DFT results

PBEsol run on B2 IrY [No. 221] finished: cell parameter a = 3.384 Å, theoretical density = 12.05 g/cm3, mean distance to the closest neighbouring atom = 2.931 Å [lab value: a = 3.4 Å]
PBEsol run on L12 Cu3Au [No. 221], at 4 GPa finished: cell parameter a = 3.683 Å, theoretical density = 12.88 g/cm3, mean distance to the closest neighbouring atom = 2.605 Å, smallest first-neighbour distance of copper = 2.605 Å, maximum first-shell bond length around copper = 2.605 Å, relative volume variation = -2.037 % [lab value: Cu3Au (Pm-3m) at ambient pressure: a = 3.745 Å]